Computed values

We ran PET-OMat-S (machine-learned potential) on trigonal LiRhTe2 (#164) and found that its unit cell volume is 88.12 Å³ and its number of atoms in the cell is 4. We ran HSE06 hybrid DFT on tetragonal LiNaTe (#129) and found that its unit cell volume (Z = 2) is 149.6 Å³. When HfZr4C4N (I4/mmm) is calculated with r2SCAN meta-GGA, the unit cell volume (Z = 2) is 255.4 Å³ and the volume per atom is 12.77 Å³. When rhombohedral As2GeZn (#160) is calculated with r2SCAN meta-GGA, the unit cell volume (hexagonal axes, 12 atoms) is 273.1 Å³ and the volume per atom is 22.76 Å³. When trigonal AsSSc (#156) is calculated with r2SCAN meta-GGA, the unit cell volume (Z = 5) is 314.7 Å³ and the volume per atom is 20.98 Å³. When trigonal AlBaGe2In (#156) is calculated with r2SCAN meta-GGA, the unit cell volume is 133.9 Å³ and the number of formula units Z is 1. We ran PBE+D3(BJ) on orthorhombic MoS8V2W (#25) and found that its unit cell volume is 202.2 Å³ and its number of formula units Z is 1. We ran r2SCAN meta-GGA on orthorhombic PtTh (#63) and found that its unit cell volume is 197.4 Å³ and its number of formula units Z is 4. When trigonal AlAs3Mn3 (#156) is calculated with r2SCAN+rVV10, the unit cell volume (Z = 1) is 147.2 Å³ and the volume per atom is 21.03 Å³. We ran DFT (PBEsol) on tetragonal F4PdSr (#140) and found that its unit cell volume (Z = 4) is 358.6 Å³. When cubic LiNZn (#216) is calculated with HSE06+D3, the unit cell volume (12 atoms) is 109.9 Å³. We ran DFT (PBEsol) on tetragonal γ-AlLiO2 and found that its unit cell volume is 167.4 Å³ and its number of atoms in the cell is 16. We ran r2SCAN+rVV10 on (C2H10N2)(C4H2O4) (P-1) and found that its unit cell volume is 189.4 Å³ and its number of atoms in the cell is 24. When orthorhombic AlCdSbTe (#31) is calculated with HSE06+D3, the unit cell volume (Z = 2) is 243.7 Å³. We ran r2SCAN meta-GGA on monoclinic RbS8V5 (#8) and found that its unit cell volume is 520.2 Å³ and its number of formula units Z is 2. When Cs2Hg2GeBr4 (I4/mmm) is calculated with r2SCAN+rVV10, the unit cell volume is 592.7 Å³ and the number of atoms in the cell is 18.